DFT results

Crystal & Symmetry & Method & Result & expt. \\
\hline
tetragonal BaCu$_6$Si$_2$ & P4/mmm, tetragonal & r²SCAN+rVV10 & mass density 6.50 g/cm^3; energy above the lowest-energy combination of other phases 84 meV atom⁻¹; E$_{coh}$ 4.20 eV per atom; total DOS at the Fermi energy 0.40 per eV per atom & - \\
rhombohedral KCu$_4$Te$_4$ & R$\bar{3}$m, rhombohedral & r²SCAN & mass density 5.25 g/cm^3; energy above the lowest-energy combination of other phases 7 meV atom⁻¹; E$_{coh}$ 3.14 eV per atom; total DOS at the Fermi energy 0.43 per eV per atom & - \\
rhombohedral Y$_2$GeTe & R$\bar{3}$m, rhombohedral & GGA-PBE & mass density 5.66 g/cm^3; energy above the lowest-energy combination of other phases -42 meV atom⁻¹; E$_{coh}$ 4.85 eV per atom; total DOS at the Fermi energy 0.15 per eV per atom & - \\
NaCl-type rubidium hydride & - & GGA-PBEsol & mass density 2.760 g/cm^3; mean distance to the closest neighbouring atom 2.963 angstrom; lattice constant a 5.926 angstrom; average Rb-site bond length (6 nearest neighbors) 2.963 angstrom & density = 2.6 g/cm³ (cubic, 298 K), a = 6.05 Å (rock salt) \\
tetragonal LiCu$_3$Si & P4/nmm, tetragonal & r²SCAN & mass density 6.49 g/cm^3; energy above the lowest-energy combination of other phases 27 meV atom⁻¹; E$_{coh}$ 3.74 eV per atom; total DOS at the Fermi energy 0.26 per eV per atom & - \\
LuZnGaC2 & P3m1 & r²SCAN+D4 & mass density 8.97 g/cm^3 & - \\
tetragonal LaBiO$_2$Cl$_2$ & P4mm, tetragonal & GGA-PBEsol & mass density 6.71 g/cm^3 & - \\
CsCl-type cesium fluoride & - & r²SCAN & mass density 5.25 g/cm^3; E$_{coh}$ 3.56 eV per atom & CsF (Fm-3m): density = 4.64 g/cm³ (single crystal), cohesive energy = 169 kcal/mol, or 3.66 eV per atom (six-coordinate structure) \\
rhombohedral Cs$_2$AgAu & R$\bar{3}$m, rhombohedral & GGA-PBE & mass density 4.36 g/cm^3; E$_{coh}$ 1.86 eV per atom & - \\
rhombohedral RbLuSe$_2$ & R$\bar{3}$m, rhombohedral & r²SCAN+rVV10 & mass density 5.98 g/cm^3; energy above the lowest-energy combination of other phases -189 meV atom⁻¹; E$_{coh}$ 4.66 eV per atom & - \\
tetragonal Ti$_2$MoTe$_2$ & I4/mmm, tetragonal & r²SCAN+rVV10 & mass density 7.00 g/cm^3; energy above the lowest-energy combination of other phases 102 meV atom⁻¹; E$_{coh}$ 4.74 eV per atom; total DOS at the Fermi energy 0.53 per eV per atom & - \\
cubic Ba$_2$HgH$_6$ & Fm$\bar{3}$m, cubic & r²SCAN & mass density 5.82 g/cm^3; E$_{coh}$ 2.33 eV per atom & - \\